monoclinic Ac<sub>8</sub>(AsO<sub>3</sub>)<sub>7</sub>(AsO<sub>4</sub>) (Pm, monoclinic) was studied in DFT (r2SCAN), where its magnetic moment per formula unit equals 0.00 μB.
Within DFT-PBE, rhombohedral gadolinium orthogallate (GdGaO<sub>3</sub>) (R-3c, rhombohedral) (remark: other calculations of this phase find no net moment) is found to have a magnetic moment per formula unit of 7.0 μB.
trigonal MnTiBr<sub>4</sub> (P-3m1, trigonal) was studied in r²SCAN+rVV10, where its magnetic moment per formula unit equals 0.00 μB.
monoclinic NiRhP<sub>6</sub> (C2/m, monoclinic) was studied in DFT (r2SCAN) (remark: the magnetic order is undecided), where its magnetic moment per formula unit equals 0.2 μB.
orthorhombic LaMoN<sub>3</sub> (Pna2<sub>1</sub>, orthorhombic) was studied in DFT (r2SCAN), where its magnetic moment per formula unit equals 0.00 μB.
rhombohedral Na<sub>8</sub>Si<sub>7</sub>O<sub>18</sub> (R-3m, rhombohedral) was studied in DFT (r2SCAN), where its magnetic moment per formula unit equals 0.00 μB.
Within hybrid DFT (HSE06), AgAlS2 (Pmc21) is found to have a magnetic moment per formula unit of 0.00 μB.
tetragonal Mn<sub>8</sub>FeCoZn<sub>2</sub> (I4/mmm, tetragonal) was studied in mBEEF (remark: not the ground state; doubtful), where its magnetic moment per formula unit equals 22.58 μB.